DFT results

Ni₃Sr (Cmcm); r2SCAN meta-GGA; distance between nearest nickel atoms: 2.33 Å; minimum Sr–Ni interatomic distance: 2.89 Å
SnP4O11 (Cmce); r2SCAN shifted to the HSE06 gap; direct-transition absorption onset at α = 1 × 10⁴ cm⁻¹: 5.84 eV; calculated absorption edge offset above Eg: 0.02 eV; direct-transition absorption onset at α = 10 × 10⁴ cm⁻¹: 6.12 eV; direct absorption coefficient at 589 nm: 0.00 per μm; maximum theoretical PV efficiency for a 0.5-micrometer-thick absorber (direct absorption only): 0.0 %
V3MoCr4 (Pmmm); r2SCAN meta-GGA; minimum V–Cr interatomic distance: 2.52 Å; minimum Mo–Cr interatomic distance: 2.57 Å
Be₄SeTe₃ (P4̄m2), missing Te atom (VTe), defect at 2f (0.5, 0.5, 0.26), synthesis conditions under which it forms most readily; r2SCAN with HSE06 band edges (remark: further charges may be stable); midgap formation energy: 3.64 eV
AsNa₃ (P6₃/mmc), missing Na atom (VNa), Wyckoff 4f, x = 1/3, y = 2/3, z = 0.58; r2SCAN with HSE06 band edges (remark: further charges may be stable); trap level Et − Ev (0/-): 0.19 eV; trap depth Ec − Et (0/-): 0.55 eV
Ba2ZnSn (P21/m); r2SCAN meta-GGA; density of states at the Fermi level: 0.16 per eV per atom
CoNi₅Se₈ (F4̄3m); r2SCAN+SOC; orbital moment of Co for a-axis magnetisation: 0.101 μ_B
Ta5Cr (Cmmm), neutral Ta vacancy (site 3 of 3), 24-atom cell; r2SCAN meta-GGA; DOS within ~0.4 eV of EF: 1.119 states/eV per atom